According to r²SCAN, Sr2ZnMoO6 (P21/c) has a phononic thermal conductivity κ_ph parallel to the crystallographic a axis at 300 K from the BTE at the r2SCAN level of 2.33 W/(m K), a b-axis lattice thermal conductivity at 300 K from the Boltzmann transport equation with r2SCAN of 2.36 W/(m K), a r2SCAN BTE lattice thermal conductivity along c at 300 K of 2.29 W/(m K), a phonon mean-free-path at a normalised accumulated thermal conductivity of 0.5 at 300 K (Peierls–Boltzmann equation, r²SCAN) of 5.3 nm, an isotropic average of the lattice thermal conductivity tensor at 300 K without isotopic disorder (phonon Boltzmann equation, r2SCAN meta-GGA) of 2.30 W/(m K) and a four-phonon (4ph) share of scattering among the phonons responsible for heat transport at 300 K from the Peierls–Boltzmann equation in r2SCAN of 13.9 %.

According to GW (G0W0@r2SCAN), Cu3NbTe2S2 (Cmm2) has a computed band gap of 1.71 eV.

At the r2SCAN+rVV10 level, CsTlThBr6 (P-31c) shows a V_zz(Cs) of 3.50 ×10²¹ V/m², an asymmetry parameter of the electric field gradient at Cs of 0.00, a size of the Cs NMR quadrupolar coupling C_Q of 0.290 MHz, a highest Cs NQR frequency of 0.062 MHz, a V_zz(Tl) of 8.66 ×10²¹ V/m² and an asymmetry parameter of the electric field gradient at Tl of 0.00.

At the r²SCAN level, Sc5Pd6Zn (Immm) shows an imaginary part of the interband dielectric function at 3 eV of 5.8 and an imaginary part of the interband dielectric function at 5 eV of 15.

According to r2SCAN with HSE06 band edges, Ag vacancy in AgGeSiP3 (Cm) (in the growth that favours it most) has a formation energy at the VBM for charge state +1 of 1.08 eV, a formation energy at the VBM for charge state 0 of 0.45 eV and a formation energy at the VBM for charge state -1 of 0.49 eV.

According to r2SCAN+U, NiTe6O13 (R-3) has a total magnetic moment per atom of 0.00 Bohr magnetons per atom.

At the r²SCAN level, a neutral Au-on-Al antisite in Pd4Au3Al (I4/mmm) (32-site supercell, all Δμ = 0 relative to the elemental phases) shows a ΔE_f of 2.16 eV.

At the r²SCAN level, WCrCo2 (P4/mmm) shows a V_zz(W) of -2.72 ×10²¹ V/m², an asymmetry parameter of the electric field gradient at W of 0.00, a V_zz(Cr) of 0.64 ×10²¹ V/m², an asymmetry parameter of the electric field gradient at Cr of 0.00, a size of the Cr NMR quadrupolar coupling C_Q of 2.30 MHz and a highest Cr NQR frequency of 1.15 MHz.

According to r²SCAN, WRh5Ir4 (P1) has an enthalpy of formation of -0.12 eV per atom.

At the r2SCAN+rVV10 level, Cs5S3 (I4/m) shows a m*_DOS (electrons) of 5.1 m_e, a CB effective density of states at 300 K of 2.9e+20 cm⁻³, an energy separation to the next conduction band of 1.66 eV, an effective mass of holes of 3.0 m_e, a density of states effective mass of holes of 7.3 m_e and an effective density of states in the valence band at 300 K of 5e+20 cm⁻³.

At the r2SCAN+rVV10 level, Cd2Al2Se5 (P21) shows an energy above the convex hull of 4 meV atom⁻¹, an atomization energy per atom of 3.53 eV per atom and a ρ of 4.82 g cm⁻³.

At the r²SCAN level, Cm2PN4 (Pnma) shows a Cm 6d partial density of states at the Fermi level per eV per Cm atom of 0.094, a Cm 5f partial density of states at the Fermi level per eV per Cm atom of 0.21, an orbital-resolved DOS at E_F for P 3p (eV⁻¹ per P atom) of 0.011 and an orbital-resolved DOS at E_F for N 2p (eV⁻¹ per N atom) of 0.38.